Computed values

At the r²SCAN+rVV10 level, Tl3Hg2USe6 (space group C2/m) shows a mean Bader basin volume (Tl) of 30.1 Å³, a mean Bader basin volume (Hg) of 24.7 Å³, a mean Bader basin volume (U) of 20.0 Å³ and a mean Bader basin volume (Se) of 30.6 Å³.
According to SevenNet-l3i5 (machine-learned potential), GaSb₂Se (space group R3m) has a volume of 27.8 Å³/atom.
According to HSE06, BaYTi₂O₆ (space group P4/mmm) (remark: doubtful: it includes the strain energy of another functional's geometry) has a formation energy of -3.27 eV/atom.
According to r²SCAN, Cu₂ZnSnSe₃S (space group P1) (at a temperature of 300 K) has a frequency below which heat is carried (50%) of 28 cm-1 and a frequency below which heat is carried (90%) of 62 cm-1.
According to HSE06, BaHf₁₅O₃₁ (space group P1) has a theoretical band gap with spin-orbit coupling of 5.60 eV.
According to r²SCAN+rVV10, CsAg₂BrCl₂ (space group P2₁/m) has a nearest neighbours (Ag–Cl) of 2.53 Å, a nearest neighbours (Ag–Br) of 2.73 Å and a nearest neighbours (Cs–Cl) of 3.51 Å.
According to r²SCAN+rVV10, orthorhombic Mo₂C(101)/cubic VN(100) has a work of separation of 3.00 J/m², a shortest distance across of 1.99 Å and a contact potential of 0.62 eV.
According to r²SCAN, LaMgZn (space group P6̄m2) has a quadrupole coupling size (Mg) of 5.69 MHz, a highest NQR line (Mg) of 1.71 MHz, a field gradient Vzz (Zn) of 5.42 ×10²¹ V/m², a field gradient's asymmetry (Zn) of 0.00, a quadrupole coupling size (Zn) of 16.0 MHz and a highest NQR line (Zn) of 4.80 MHz.
According to r²SCAN, YSc₃Ni₄ (space group R3̄m) has a formation energy of -0.41 eV/atom.
According to PBEsol, Pt₂Zn₄AlSi (space group P6̄m2) has a lowest optical phonon at the zone centre (negative if imaginary) of 46.94 cm⁻¹, a resistivity from phonons at 300 K (in the basal plane) of 7.865 μΩ cm, a resistivity from phonons at 300 K (along c) of 53.48 μΩ cm, an electron-phonon coupling constant λ of 0.259 and an electrons' mean free path at 300 K of 17.83 nm.
According to PBEsol, RbKAuP (space group Ama2) has a lowest optical phonon at the zone centre (negative if imaginary) of 45.42 cm⁻¹.
According to r²SCAN, Ba₂MnZn₂As₂O₂ (space group I4/mmm) has a vibrational free energy (50 K) of 31 meV/atom, a vibrational free energy (100 K) of 27 meV/atom, a vibrational free energy (200 K) of 7 meV/atom, a vibrational free energy (298 K) of -24 meV/atom, a vibrational free energy (600 K) of -160 meV/atom and a vibrational free energy (1000 K) of -400 meV/atom.